{"compound": "Al-for-Si substitution at the interface of an Ti(0001) film on 4H-SiC(0001)", "system": "areal density 3.05 × 10¹⁴ cm⁻²", "method": "DFT (r2SCAN)", "remark": "the reference site may not be converged; a lone dopant may differ; an idealized interface; this method failed its lab check on Si and Ge", "E_interface − E_bulk(4H-SiC) of the dopant [eV]": -0.96}